FeAl2O4 in P1 by r2SCAN+U -> total spin moment 0.00 μB/formula unit